Calculated properties

| compound | space group | method | result |
|---|---|---|---|
| Sr8BiAl11O24Se2 | P-4 | hybrid DFT (HSE06) | unit-cell volume 831.2 Å³; number of formula units Z 1 |
| La2Ni7Al3 intermetallic | P2/m | DFT (r2SCAN) | unit-cell volume (Z = 1) 182.6 Å³ |
| gold germanide Au8Ge | I4/mmm | DFT-PBEsol | unit cell volume (Z = 2) 308.0 Å³; volume per atom 17.11 Å³ |
| Cu2O | P6422 | DFT (r2SCAN) | cell volume V 108.6 Å³; number of formula units Z 3 |